Simulation summary

* Y3Sb2Te (P-3m1): SevenNet-0 (machine-learned potential) lowest optical phonon at the zone centre (negative if imaginary) 67.46 cm⁻¹
* Na2PbSnF6 (R3): hybrid DFT (HSE06) calculated band gap 4.90 eV
* BaSrTi2O6(110) [perovskite (100)]/SiB3(110): r²SCAN+rVV10 work of separation 2.44 J/m², shortest distance across 1.44 Å, interface dipole -0.49 eV
* Li2MgMnF6 (R3), cadmium replacing lithium (site 1 of 2), 1 in 8: DFT (PBEsol) substitution energy 4.91 eV
* BaCu4As2 (R-3m), (0001) surface, ending in Cu over Cu and As: DFT (r2SCAN) outer atoms move out from slab middle (Cu) -0.44 Å
* SrSeO3 (P2_1/m), lithium replacing strontium, in the growth that favours it most: r²SCAN with HSE06 band edges (remark: further charges may be stable) formation energy with Fermi level at valence band top (charge 0) 1.76 eV, formation energy with Fermi level at valence band top (charge -1) 3.04 eV
* Ca3Co4O9 (P1): r²SCAN+U mean Bader basin volume (Ca) 12.2 Å³, mean Bader basin volume (Co) 9.7 Å³, mean Bader basin volume (O) 15.0 Å³
* TiNi5Pt6 (C2/m): DFT (r2SCAN) calculated band gap 0.00 eV
* Sc4Ni2PdAu (R-3m): DFT (r2SCAN) absorption of a small sphere in water (400 to 700 nm) 25 μm²/μm³, absorption of a small sphere in water (700 to 1350 nm) 9.2 μm²/μm³
* ilmenite-type CaSnO3(01-12)/CaF2(110): r²SCAN+rVV10 work of separation 1.09 J/m², shortest distance across 2.06 Å, interface dipole 0.71 eV
* Y2RuGe (Amm2): DFT (r2SCAN) mean Bader basin volume (Y) 16.7 Å³, mean Bader basin volume (Ru) 28.8 Å³, mean Bader basin volume (Ge) 26.6 Å³
* Pb2MnPuO6 (C2/m): r²SCAN+U energy of formation -2.08 eV per atom
* AlB2P3 (P3m1), at 2.5 GPa: DFT (PBEsol) lattice constant a 3.333 Å, lattice constant c 17.30 Å, density 2.822 g/cm³, mean distance to the nearest neighbour 2.019 Å, shortest distance from B to its first shell of neighbours 1.955 Å, longest distance from B to its first shell of neighbours 2.025 Å
* amorphous Si77Al23 oxynitride with 8% N: DFT (r2SCAN) (remark: a learned potential made the glass) formation energy -2.743 eV/atom
* Sc3Ni2Ga3 (P-62m): DFT (r2SCAN) unscreened plasma energy of free electrons 4.21 eV, least unscreened plasma energy over polarisations 3.06 eV, lowest plasmon 14.38 eV, plasmonic quality −ε1/ε2 at 633 nm 0.29, sunlight absorbed by an opaque piece 38 %, daylight through a 10 nm film 27 %
* Ag2Cr3SbS8 (R-3m): DFT (r2SCAN) rms displacement at 298 K (Ag, c) 0.101 Å, rms displacement at 298 K (Ag, perpendicular to c) 0.122 Å, rms displacement at 298 K (Cr, c) 0.079 Å, rms displacement at 298 K (Cr, perpendicular to c) 0.080 Å, rms displacement at 298 K (Sb, c) 0.074 Å, rms displacement at 298 K (Sb, perpendicular to c) 0.087 Å